{"compound": "CaYbAsBr", "space_group": "R3m, #160", "method": "r²SCAN+rVV10", "mean atomic volume [Å^3/atom]": 27}
{"compound": "AcSiBO5", "space_group": "P3_121, #152", "method": "DFT (r2SCAN)", "2p orbital population per B atom (occupied states)": 1.0, "DOS-weighted average of E − E_VBM over occupied B 2p states [eV]": -5.98, "2p orbital population per O atom (occupied states)": 4.9, "DOS-weighted average of E − E_VBM over occupied O 2p states [eV]": -2.81}
{"compound": "V5Si3", "space_group": "I4/mcm", "system": "at 600 K", "method": "DFT (r2SCAN)", "median mean free path of heat-carrying phonons [nm]": 18, "median heat-carrier speed [km/s]": 4.2, "median relaxation time of heat-carrying phonons [ps]": 4.2}
{"compound": "SrBiO2Cl(010) slab", "space_group": "P2_1/m, #11", "system": "4.2 Å film", "method": "TM", "surface ionization potential (IP) [eV]": 5.8}
{"compound": "Ba2VSe4", "space_group": "P2_1/m, #11", "method": "r²SCAN+rVV10", "⟨q_Bader⟩(Ba) [e]": 1.47, "⟨q_Bader⟩(V) [e]": 1.38, "⟨q_Bader⟩(Se) [e]": -1.08}
{"compound": "LaCuTeSe", "space_group": "P2_1/c, #14", "method": "r²SCAN+rVV10", "5d orbital population per La atom (occupied states)": 1.9, "4f orbital population per La atom (occupied states)": 0.2, "DOS-weighted average of E − E_VBM over occupied La 4f states [eV]": -1.96, "3d orbital population per Cu atom (occupied states)": 9.8, "DOS-weighted average of E − E_VBM over occupied Cu 3d states [eV]": -2.47, "5s orbital population per Te atom (occupied states)": 1.7}
{"compound": "Li2BiS3", "space_group": "P-1, #2", "method": "DFT (r2SCAN)", "hole effective mass along a direction 6° from [1−1−1] [m_e]": 0.36, "hole effective mass along a direction 10° from [1−11] [m_e]": 0.64, "hole effective mass along a direction 16° from [11−1] [m_e]": 4.6}
{"compound": "SrPtSbO6", "space_group": "P312, #149", "method": "DFT (r2SCAN)", "plasma frequency [eV]": 0.92, "Fermi-surface rms average of v_F [×10⁵ m/s]": 0.90, "bulk resistivity × electron mean free path [×10⁻¹⁶ Ω m²]": 55.4, "minimum plasma frequency [eV]": 0.81, "largest principal plasma frequency [eV]": 0.96, "ρλ product along the best axis [×10⁻¹⁶ Ω m²]": 51.3}